{"compound": "AuIn3O6", "space_group": "P-1", "method": "r²SCAN+rVV10", "unit cell volume (10 atoms) [Å³]": 122.3, "volume per atom [Å³]": 12.23}